Formula	Space group	Functional	Remark	SHG coefficient d22 [pm/V]	SHG coefficient d23 [pm/V]	SHG coefficient d16 [pm/V]	SHG coefficient d14 [pm/V]
ordered Ba₀.₅Sr₀.₅Hf₀.₅Zr₀.₅O₃	P2₁, No. 4	r2SCAN	signs depend on the cell's orientation	0.20	0.18	-0.08	0.00